Simulation summary

BaPbO₃ (R3̄)
functional: optB88-vdW
unit cell volume (hexagonal axes, 30 atoms): 534.7 Å³
volume per atom: 17.82 Å³

Ba₃SrZr₂S₄Te₄ (Amm2)
functional: DFT (PBEsol)
unit cell volume (28 atoms): 842.3 Å³

Pt₆SiGe (I4̄2m)
functional: DFT (PBEsol)
conventional cell volume: 236.4 Å³
number of formula units Z: 2

Li₂MgIr₃Ni₃Ga₃ (Imm2)
functional: PET-OMat-S (machine-learned potential)
volume of the conventional unit cell (24 atoms): 309.8 Å³